First-principles data

According to DFT (PBEsol), HfGeSi2O8 (Pmmm) has an ε_∞ (isotropic average) of 4.217 and a directionally averaged long-wavelength refractive index of 2.054. At the DFT (PBE) level, cubic double perovskite BYNO shows an ε_∞ (isotropic average) of 4.806, a directionally averaged long-wavelength refractive index of 2.192 and a birefringence Δn (n_e − n_o) of 0.000. According to DFT (PBEsol), InAlAg2Te4 (I-4) (remark: doubtful) has an ε_∞ (isotropic average) of 11.19 and a directionally averaged long-wavelength refractive index of 3.346. At the DFT (PBEsol) level, TaBiSr2O6 (R-3) (under biaxial strain of +2% in the (0001) plane) shows an ε_∞ (isotropic average) of 5.603, a directionally averaged long-wavelength refractive index of 2.367 and a birefringence Δn (n_e − n_o) of -0.070. At the DFT (PBEsol) level, Ga3BP4 (P-43m) (remark: doubtful) shows an ε_∞ (isotropic average) of 11.14, an orientation-averaged phonon thermal conductivity at room temperature of 47.45 W/(m·K), an isotopically pure lattice thermal conductivity κ_pure at room temperature, averaged over x, y and z of 50.41 W/(m·K) and a directionally averaged long-wavelength refractive index of 3.338. At the DFT (PBE) level, Na4HCl3 (Pm-3m) shows an ε_∞ (isotropic average) of 2.606, a directionally averaged long-wavelength refractive index of 1.614 and a birefringence Δn (n_e − n_o) of 0.000. According to DFT (PBEsol), Ti2HfSr3O9 (P-3m1) (under biaxial strain of -1.5% in the (0001) plane) has an ε_∞ (isotropic average) of 5.559, a directionally averaged long-wavelength refractive index of 2.358 and a birefringence Δn (n_e − n_o) of 0.012. When unstrained HfO2 (phase not stated) is measured, the electronic permittivity is 4 (from refractive index squared). At the DFT (PBEsol) level, HfO2 (P42/nmc) (+1% biaxial strain in the (001) plane) shows an ε_∞ (isotropic average) of 5.143. According to DFT (PBEsol), GaBP2 (P3m1) (remark: doubtful) has an ε_∞ (isotropic average) of 10.51 and a directionally averaged long-wavelength refractive index of 3.242. At the PBE+D3(BJ) level, Al2AsSb (P-4m2) (remark: doubtful) shows an ε_∞ (isotropic average) of 10.96 and a directionally averaged long-wavelength refractive index of 3.310. Experimentally, CsCl (CsCl type, Pm-3m) has an electronic permittivity of 2.6 (infrared reflectivity oscillator fit). At the PBE+D4 level, rocksalt cesium chloride (Fm-3m) shows an ε_∞ (isotropic average) of 2.472. At the DFT (PBEsol) level, GaB2N2P (P3m1) (remark: doubtful) shows an ε_∞ (isotropic average) of 7.197 and a directionally averaged long-wavelength refractive index of 2.683.